First-principles data

Crystal	Symmetry	Theory	Result
orthorhombic Co$_{2}$Tb$_{2}$GeC	No. 71	r2SCAN, harmonic	phonon entropy at 298 K calculated with r2SCAN 195.6 J/(mol K); maximum Γ-point phonon frequency ω$_{max}$ (r²SCAN, no non-analytic term correction) 942 1/cm; r²SCAN minimum phonon frequency (negative if imaginary, otherwise set to 0) 0 1/cm; min ω$_{opt}$(Γ) (r2SCAN, < 0 if imaginary) 74 1/cm; ⟨ω$_{ph}$⟩ (r2SCAN) 226 1/cm; vibrational zero-point energy at the r²SCAN level 42.0 meV per atom
rhombohedral GaPdNiSr	No. 160	r2SCAN	energy above hull (E$_{hull}$) 55 meV per atom; atomization energy per atom 3.86 eV per atom; DOS(E$_{F}$) 0.50 per eV per atom; bare electronic specific heat coefficient γ 4.72 mJ/(mol K²); volumetric mass density 6.43 g cm⁻³